Calculated properties

Q: What does GGA-PBEsol give for Ni2FeAl [Fm-3m]?
A: The total magnetic moment is 3.21 μB/formula unit.

Task: estimate the r²SCAN result for YSi2N3 [Pnma].
Answer: total magnetic moment 0.00 μB/formula unit

Task: estimate the HSE06+D3 result for Tl2AgCuF6 [Fm-3m].
Answer: total magnetic moment 0.00 μB/formula unit

Q: What does HSE give for Ca6NiCu5As6 [P-62m]?
A: The total magnetic moment is 0.31 μB/formula unit.

Task: estimate the GGA-PBEsol result for CrMnS4 [Cmmm] (remark: not the ground state).
Answer: total magnetic moment 4.82 μB/formula unit

Task: estimate the r2SCAN+U result for Ag3V2F14 [C2/m] (remark: the magnetic order is undecided).
Answer: total magnetic moment 1.00 μB/formula unit

Q: What does AM05+SOC give for Sc4HfTiIn6 [I4/mmm]?
A: The total magnetic moment is 0.00 μB/formula unit.

Q: What does GGA-PBEsol give for neodymium manganite [Pm-3m] (remark: not the ground state)?
A: The total magnetic moment is 0.00 μB/formula unit.

Q: What does r2SCAN+U give for MnFeVSb2(PO4)6 [R3] (remark: the magnetic order is undecided)?
A: The total magnetic moment is 2.00 μB/formula unit.

Task: estimate the r2SCAN+U+rVV10 result for Mg6MnO8 [Fm-3m].
Answer: total magnetic moment 0.00 μB/formula unit

Q: What does r²SCAN give for GdNi8BeSi4 [I4/mcm] (remark: the magnetic order is undecided)?
A: The total magnetic moment is 0.00 μB/formula unit.

Q: What does r²SCAN give for Rh15Pt8Sn5 [R-3m]?
A: The total magnetic moment is 0.00 μB/formula unit.

Task: estimate the r2SCAN+rVV10 result for Cs3SbSe4 [P2_1/m].
Answer: total magnetic moment 0.00 μB/formula unit

Q: What does r²SCAN give for CoZnInGa [P4_2nm]?
A: The total magnetic moment is 0.00 μB/formula unit.

Task: estimate the r²SCAN result for CoAlSi [Pnma] (remark: the magnetic order is undecided).
Answer: total magnetic moment 0.47 μB/formula unit

Q: What does r²SCAN give for NaAg2F3 [R-3m]?
A: The total magnetic moment is 0.00 μB/formula unit.